First-principles data

B2 TiRu (Pm-3m) by PBEsol+DMFT → electronic heat capacity coefficient γ 1.314 mJ/(mol K²)
triclinic Hf4Mn2Fe3Co3 (P-1) by PBEsol+DMFT → electronic heat capacity coefficient γ 76.02 mJ/(mol K²)
tetragonal Y2TaNbSn2 (P-4m2), +3% shear, axes [110] and [001] by PBEsol+DMFT → electronic heat capacity coefficient γ 19.050 mJ/(mol K²)
Ti3NiAl2N (Fd-3m) by DFT-r2SCAN → energy above hull 0.0 meV/atom, cohesive energy 5.42 eV/atom, states at Fermi level 0.30 per eV per atom, unenhanced Sommerfeld coefficient 5.04 mJ/(mol K²), density 4.95 g/cm³
CoRh7 (Fm-3m) by DFT-r2SCAN → energy above hull 21 meV/atom, cohesive energy 5.34 eV/atom, states at Fermi level 1.07 per eV per atom, unenhanced Sommerfeld coefficient 20.16 mJ/(mol K²), density 11.97 g/cm³
orthorhombic BaB2S3O13 (Pnma) by DFT-r2SCAN → isochoric heat capacity (50 K) 55 J/(mol K), isochoric heat capacity (100 K) 114 J/(mol K), isochoric heat capacity (200 K) 205 J/(mol K), isochoric heat capacity (298 K) 274 J/(mol K), isochoric heat capacity (600 K) 390 J/(mol K), isochoric heat capacity (1000 K) 439 J/(mol K)
trigonal AgSb4Se7 (P-3m1) by r²SCAN+rVV10 → energy above hull 8 meV/atom, cohesive energy 3.02 eV/atom, states at Fermi level 0.30 per eV per atom, unenhanced Sommerfeld coefficient 8.5 mJ/(mol K²), density 6.15 g/cm³, formation energy with spin-orbit coupling -0.243 eV/atom
trigonal PdPt2Sn6 (P-3m1) by DFT-r2SCAN → energy above hull 1 meV/atom, cohesive energy 4.30 eV/atom, states at Fermi level 0.28 per eV per atom, unenhanced Sommerfeld coefficient 6.03 mJ/(mol K²), density 9.84 g/cm³, formation energy with spin-orbit coupling -0.388 eV/atom
orthorhombic Ba2AuAl3 (Fmmm) by DFT-r2SCAN → energy above hull 100 meV/atom, cohesive energy 3.44 eV/atom, states at Fermi level 0.91 per eV per atom, unenhanced Sommerfeld coefficient 12.84 mJ/(mol K²), density 5.02 g/cm³, formation energy with spin-orbit coupling -0.412 eV/atom
NaCl-type HfC by DFT-r2SCAN → electron phonon coupling lambda 0.19, three lowest branches share of lambda 35 %, superconducting temperature 0.00 K, superconducting temperature anisotropic 0.00 K, Sommerfeld coefficient with phonon enhancement 0.65 mJ/(K² mol of formula units), states of both spins at Fermi level 0.12 per eV per atom; vs lab value: Sommerfeld coefficient = 0.75 mJ/(mol K²) (nearly stoichiometric, composition closest to 1:1)
hexagonal NbCuSe2 (P6_3mc) by PBEsol+DMFT → electronic heat capacity coefficient γ 0.312 mJ/(mol K²)
stoichiometric Cu10Sn3 by DFT-r2SCAN → volume change on forming from the elements -8.57 %, heat of formation 2.46 kJ/mol, energy above competing phases 32 kJ/mol